First-principles data

a Nb₄O₅ (100) [P4₂/nmc] contact to GaAs (110) [F4̄3m] was studied in r2SCAN+rVV10 with HSE06 band edges (remark: this method failed a lab check: a barrier's change between two metals on one substrate), where its n-type Schottky barrier equals 0.81 eV and its p-type Schottky barrier equals 0.49 eV. Within r2SCAN+rVV10, C10H12N2O4S (P-1) is found to have a formation energy relative to the convex hull of 210 meV per atom, a cohesion energy of 4.78 eV per atom and a mass density of 1.58 g/cc. Pd6 Sc1 Sn2 (C2/m, no. 12) was studied in r2SCAN, where its lightness (L*) equals 77, its a* coordinate in CIELAB color space equals 3, its b* (CIELAB color) equals 2 and its colour coordinate C* (CIELAB) equals 4. Within r2SCAN, La2 Ni1 Zn1 (P2₁/m, no. 11) is found to have a total magnetic moment per atom of 0.00 μB per atom. Within r2SCAN+rVV10, the Sr (0001) [P6₃/mmc]/Ba₅Nb₄O₁₅ (0001) [P3̄m1] interface (remark: this method failed a lab check: work of separation) is found to have a work of separation W_sep of 1.50 J m⁻². Within r2SCAN+U, Cu2 O10 P2 U1 (C2/m, no. 12) is found to have an E_form of -2.34 eV per atom. Within r2SCAN, ordered Hg₀.₂₅Cd₀.₇₅O (Pmn2₁, no. 31) is found to have an average Bader volume of Hg of 22.1 Å³, an average Bader volume of Cd of 17.6 Å³ and an average Bader volume of O of 14.5 Å³. Cs1 S6 Ta1 U1 (P312, no. 149) was studied in r2SCAN+rVV10, where its hole effective mass in the ab plane equals 1.7 mₑ and its hole effective mass along [001] equals 1.6 mₑ. Within r2SCAN+U, Ag1 As2 Mn1 O7 (C2, no. 5) is found to have a n(As 4p) per atom summed over filled states of 1.2, an As 4p-band center vs. VBM (occupied states) of -6.29 eV, a n(O 2p) per atom summed over filled states of 5.0 and an O 2p-band center vs. VBM (occupied states) of -4.08 eV. Within r2SCAN with spin–orbit coupling, ordered Cd₀.₂₅Zn₀.₇₅O (Pmn2₁, no. 31) (remark: The undoped crystal's own electrons and holes change the coefficient by 10 μV/K or more up to 10¹⁹ per cm³ at 900 K, and the second set's often at heavier doping and lower temperature too. Those values, of which some even have their sign reversed, hang on the gap, and on giving electrons and holes the same relaxation time. r2SCAN usually makes a gap too narrow. HSE06 gives these bands a gap of 1.98 eV) is found to have a σaa/τ at zero doping and T = 600 K of 0.0036 ×10¹⁸ per Ω m s, a σaa/τ at zero doping and T = 900 K of 0.081 ×10¹⁸ per Ω m s, an intrinsic electrical conductivity in the b direction divided by the relaxation time at 600 K of 0.0035 ×10¹⁸ per Ω m s, an intrinsic electrical conductivity in the b direction divided by the relaxation time at 900 K of 0.080 ×10¹⁸ per Ω m s, an intrinsic c-axis conductivity normalised by the relaxation time τ at 600 K of 0.0034 ×10¹⁸ per Ω m s and an intrinsic c-axis conductivity normalised by the relaxation time τ at 900 K of 0.078 ×10¹⁸ per Ω m s. Al1 Nd2 Ni2 (Immm, no. 71) was studied in r2SCAN, where its absorptive part of the interband relative permittivity at 3 eV equals 12 and its absorptive part of the interband relative permittivity at 5 eV equals 6.8. Within r2SCAN+rVV10, Ga2 Mg1 Te4 (I4̄, no. 82) (at 300 K) is found to have a lattice thermal conductivity along the a axis within a single 100 nm grain of 2.1 W/mK, a b-axis κph within one 100 nm crystallite of 2.1 W/mK and a κL along c in a single 100 nm grain of 2.9 W/mK. Within r2SCAN+U, Co4 Fe1 La3 O15 Sr2 (R3m, no. 160) is found to have a plasma energy ħω_p of 2.15 eV, a root mean square (RMS) electron velocity on the Fermi surface of 4.75 ×10⁵ m/s, a ρ·λ of 55.3 ×10⁻¹⁶ Ω m², a minimum unscreened plasma frequency of 2.06 eV, a maximum plasma energy ħω_p of 2.19 eV and an electrical resistivity times electron mean free path (ρ·λ) for transport along the best axis of 54.3 ×10⁻¹⁶ Ω m². the (210) S8 Sn1 V4 surface (F4̄3m, no. 216) (terminated by S over S (out of 3 S), V, 2 S (out of 3 S), V and Sn) was studied in r2SCAN, where its azimuthally averaged tensile surface stress equals 0.7 N/m. Cu1 Ni1 Ti1 (I4mm, no. 107) was studied in r2SCAN, where its hyperbolic window width equals 0.00 eV and its mean interband ε″ (800–2500 nm) equals 17. Cl2 Hg1 Mn1 (C2/m, no. 12) (+0.8% biaxial strain in the (010) plane) was studied in r2SCAN, where its maximum zone-centre vibrational frequency of the computational cell equals 261.9 1/cm and its maximum local spin moment equals 4.557 μ_B. Within r2SCAN, Ba3 Ga2 Nb1 O9 (P3̄m1, no. 164) is found to have a n(Ba 5p) per atom summed over filled states of 5.9, a DOS-weighted average of E − EF over occupied Ba 5p states of -10.03 eV, a n(Ga 4s) per atom summed over filled states of 0.5, a DOS-weighted average of E − EF over occupied Ga 4s states of -5.91 eV, a n(Ga 4p) per atom summed over filled states of 0.8 and a DOS-weighted average of E − EF over occupied Ga 4p states of -3.64 eV. Within r2SCAN with HSE06's shift, non-crystalline Al-Mg-O-N (cation ratio Al:Mg = 53:47, N/(N+O) = 0.47) (remark: a learned potential made the glass) is found to have a calculated Tauc gap of 3.211 eV and a refractive index at 633 nm of 1.898. Within PET-OMAD-S (machine-learned potential), a neutral gold monovacancy (site 1 of 2) in Au4 Ba8 Rh1 (R3̄m, no. 166) (26-atom cell, from the pure elements) is found to have an E_f of 0.71 eV. ilmenite-type CuVO₃ (R3̄, no. 148) was studied in r2SCAN with spin–orbit coupling (remark: The undoped crystal's own electrons and holes change the coefficient by 10 μV/K or more up to 10¹⁹ per cm³ at 600 K and up to 10²⁰ at 900 K, and the second set's often at heavier doping and lower temperature too. Those values, of which some even have their sign reversed, hang on the gap, and on giving electrons and holes the same relaxation time. r2SCAN usually makes a gap too narrow. HSE06 gives these bands a gap of 1.43 eV), where its Seebeck coefficient S (undoped, DOS scattering, 600 K) equals -348 μV/K and its Seebeck coefficient S (undoped, DOS scattering, 900 K) equals -218 μV/K. Ba1 N6 (P2₁/m, no. 11) was studied in r2SCAN, where its 44 component of the elastic stiffness tensor in Voigt notation equals 7.0 GPa, its 55 component of the elastic stiffness tensor in Voigt notation equals 6.8 GPa, its 66 component of the elastic stiffness tensor in Voigt notation equals 18.7 GPa, its 15 component of the elastic stiffness tensor in Voigt notation equals -1.0 GPa, its 25 component of the elastic stiffness tensor in Voigt notation equals 0.4 GPa and its 35 component of the elastic stiffness tensor in Voigt notation equals -1.6 GPa. SrLa2MgRh (P4/mmm) was studied in r2SCAN (remark: metallic, and in good metals electrons carry most of the heat), where its ratio of bulk to shear moduli (K/G) equals 2.03, its longitudinal sound velocity vL equals 3.72 km s⁻¹, its transverse sound velocity equals 2.03 km s⁻¹, its Debye sound velocity vD equals 2.26 km s⁻¹, its Debye temp. equals 208 K and its minimum lattice thermal conductivity equals 0.41 W/mK. Within r2SCAN, C1 Sb2 Sc6 (Fm3̄m, no. 225) is found to have a 3d-projected local density of states at the Fermi level per eV per scandium atom of 0.68, a 2p-projected local density of states at the Fermi level per eV per carbon atom of 0.049, a 5s-projected local density of states at the Fermi level per eV per antimony atom of 0.009 and a 5p-projected local density of states at the Fermi level per eV per antimony atom of 0.047. Within r2SCAN, Sb1 V5 (Cmmm, no. 65) is found to have a mean interband ε″ (800–2500 nm) of 45.